CPSc2 (space group R-3m) was studied in DFT-PBEsol (remark: doubtful: two programs disagree under PBEsol), where its c-axis Drude plasma frequency equals 1.598 eV and its (ρλ)_c equals 92.68 10⁻¹⁶ Ω m².